r2SCAN gives La₂OS₂ (space group P2₁/c) a calculated E_g of 2.74 eV. HSE06 gives ε-Ag3Sn (space group Pmmn) (+2% biaxial strain in the (001) plane) a calculated E_g of 0.00 eV. When unstrained Ag3Sn (Pmmn) is measured, the band gap is 0 eV (a metal, no gap). RS-DDH+SOC predicts that BiRb₂SbO₄ (space group C2) (+1.5% uniaxial strain along [100]) has a calculated E_g of 3.81 eV. RS-DDH predicts that C12H12N2Te2 (space group P-1) (at 1 GPa) has a calculated E_g of 2.88 eV.